DFT results

DFT-r2SCAN run on MgCd2AsClI2 (Pm, monoclinic) finished: lowest optical phonon at the zone centre (negative if imaginary) = 26.20 cm⁻¹, mean electronic relative permittivity = 4.619, long-wavelength refractive index (mean over directions) = 2.149
DFT (LDA) run on Tl2LiAgBr2Cl2 (Pmm2) (remark: doubtful: it includes the strain energy of another functional's geometry) finished: energy of formation = -1.07 eV/atom
DFT-r2SCAN run on Y2AgGa (Amm2, orthorhombic) finished: states at the Fermi level per eV per atom of its element (Y 4d) = 0.87, states at the Fermi level per eV per atom of its element (Ag 4d) = 0.058, states at the Fermi level per eV per atom of its element (Ga 4s) = 0.011, states at the Fermi level per eV per atom of its element (Ga 4p) = 0.46
DFT-r2SCAN run on RuS2 (Pnnm, orthorhombic) finished: electrons per atom (filled shells, Ru 4d) = 7.1, band centre from the valence band top (filled shells, Ru 4d) = -2.18 eV, electrons per atom (filled shells, S 3p) = 4.2, band centre from the valence band top (filled shells, S 3p) = -4.68 eV
DFT-HSE06 run on BeTe (P-3m1, trigonal) finished: calculated layer band gap = 2.70 eV
DFT-r2SCAN run on BaGa12O19 (P63mc, hexagonal), absolute temperature 300 K finished: lattice thermal conductivity (a) = 3.8 W/(m K), lattice thermal conductivity (b) = 3.8 W/(m K), lattice thermal conductivity (c) = 3.2 W/(m K)
DFT-r2SCAN run on Ba2Ga3Ge (Fmmm) finished: elastic constant (C44) = 31.1 GPa, elastic constant (C55) = 44.4 GPa, elastic constant (C66) = 31.7 GPa
DFT-HSE06 run on SrBr2·6H2O (P321) finished: calculated band gap = 5.47 eV